## Sc4Sb3S (space group Cmmm)
DFT (PBEsol) results
theoretical band gap: 0.00 eV

## Al2Y (space group I4/mmm), on the lattice of Mg2Y
DFT-LDA results
theoretical band gap: 0.00 eV
experiment: unstrained Al2Y (Fd-3m): band gap 0 eV (a metal, no gap)